With r²SCAN+rVV10, we obtain for Bi$_2$In$_4$S$_9$ (P2$_1$/m, No. 11) a unit cell volume of 704.4 Å³ and a number of atoms in the cell of 30.